Simulation summary

Calculations on WUBaO<sub>7</sub> [Cmcm, no. 63] with r2SCAN+rVV10, harmonic, at constant volume yield a harmonic heat capacity at 298 K by r2SCAN of 196 J/(mol K).

With r2SCAN+rVV10, harmonic, at constant volume, we obtain for SnCdFr<sub>2</sub>Po<sub>4</sub> [C2, no. 5] a harmonic heat capacity at 298 K by r2SCAN of 196.8 J/(mol K).

Calculations on YbLiSb [Pnma, no. 62] with r2SCAN, harmonic, at constant volume yield a harmonic heat capacity at 298 K by r2SCAN of 69.3 J/(mol K).

Calculations on aluminium antimonate (AlSbO4) [P2/c, no. 13] with r2SCAN, harmonic, at constant volume yield a harmonic heat capacity at 298 K by r2SCAN of 100.8 J/(mol K).

Calculations on barium arsenate chloride apatite (Ba5(AsO4)3Cl) with r2SCAN, harmonic, at constant volume yield a harmonic heat capacity at 298 K by r2SCAN of 418 J/(mol K).

Calculations on elpasolite LuLiCs<sub>2</sub>Cl<sub>6</sub> with r2SCAN+rVV10, harmonic, at constant volume yield a harmonic heat capacity at 298 K by r2SCAN of 239 J/(mol K).

With r2SCAN, harmonic, at constant volume, we obtain for diantimony trisulfide (Sb2S3) [I-43d, no. 220] a harmonic heat capacity at 298 K by r2SCAN of 115.5 J/(mol K). Experiment gives Sb2S3 (Pnma) a heat capacity of 120.1 J/(mol K) (298 K).

With r2SCAN+rVV10, harmonic, at constant volume, we obtain for Li3AsF6 [C2/m] a harmonic heat capacity at 298 K by r2SCAN of 202 J/(mol K).

With r2SCAN+rVV10, harmonic, at constant volume, we obtain for BaLiSb [P6<sub>3</sub>/mmc, no. 194] (element: Ba) a harmonic heat capacity at 298 K by r2SCAN of 70.2 J/(mol K).

Calculations on SrCs<sub>2</sub>H<sub>2</sub>F<sub>2</sub> [I4/mmm, no. 139] with r2SCAN+rVV10, harmonic, at constant volume yield a harmonic heat capacity at 298 K by r2SCAN of 145.6 J/(mol K).

Calculations on Cu<sub>2</sub>CsS<sub>2</sub> [I4/mmm, no. 139] (element: Cu) with r2SCAN, harmonic, at constant volume yield a harmonic heat capacity at 298 K by r2SCAN of 118.0 J/(mol K).

Calculations on HgK<sub>6</sub>Se<sub>4</sub> [P6<sub>3</sub>mc, no. 186] with r2SCAN+rVV10, harmonic, at constant volume yield a harmonic heat capacity at 298 K by r2SCAN of 267 J/(mol K).

Calculations on Be<sub>3</sub>NiCo [I4mm, no. 107] (element: Ni) with r2SCAN, harmonic, at constant volume yield a harmonic heat capacity at 298 K by r2SCAN of 91.5 J/(mol K).

With r2SCAN, harmonic, at constant volume, we obtain for InTcHf<sub>2</sub> [P4/mmm, no. 123] a harmonic heat capacity at 298 K by r2SCAN of 96.0 J/(mol K).

Calculations on thorium oxide difluoride (ThOF2) [I4<sub>1</sub>/amd, no. 141] with r2SCAN+rVV10, harmonic, at constant volume yield a harmonic heat capacity at 298 K by r2SCAN of 84.4 J/(mol K).

With r2SCAN, harmonic, at constant volume, we obtain for PtLu [Pm-3m, no. 221] a harmonic heat capacity at 298 K by r2SCAN of 49.2 J/(mol K).

With r2SCAN+rVV10, harmonic, at constant volume, we obtain for ThRhSb [F-43m] a harmonic heat capacity at 298 K by r2SCAN of 72.9 J/(mol K).

Calculations on InPtNiSb [P3m1, no. 156] with r2SCAN, harmonic, at constant volume yield a harmonic heat capacity at 298 K by r2SCAN of 96.0 J/(mol K).

With r2SCAN, harmonic, at constant volume, we obtain for Ca<sub>3</sub>LiAsO<sub>6</sub> [R-3c, no. 167] (element: Ca) a harmonic heat capacity at 298 K by r2SCAN of 212 J/(mol K).

Calculations on Cs2PoI6 [Fm-3m] (element: Cs) with r2SCAN+rVV10, harmonic, at constant volume yield a harmonic heat capacity at 298 K by r2SCAN of 222.3 J/(mol K).

With r2SCAN, harmonic, at constant volume, we obtain for Cu<sub>3</sub>Y<sub>3</sub>Sb<sub>4</sub> [I-43d, no. 220] a harmonic heat capacity at 298 K by r2SCAN of 240 J/(mol K).

With r2SCAN+rVV10, harmonic, at constant volume, we obtain for ScCdCsSe<sub>3</sub> [Cmcm, no. 63] a harmonic heat capacity at 298 K by r2SCAN of 144.6 J/(mol K).

Calculations on AgBaO<sub>2</sub> [P4/mmm, no. 123] with r2SCAN, harmonic, at constant volume yield a harmonic heat capacity at 298 K by r2SCAN of 90.4 J/(mol K).

With r2SCAN, harmonic, at constant volume, we obtain for NbTl<sub>3</sub>Se<sub>4</sub> [I-43m, no. 217] (element: Tl) a harmonic heat capacity at 298 K by r2SCAN of 192.8 J/(mol K).